DFT results

We ran DFT-HSE06 on tetragonal OsPd8 in I4/mmm (remark: doubtful) and found that its unit cell volume is 269.7 Å³ and its number of formula units Z is 2.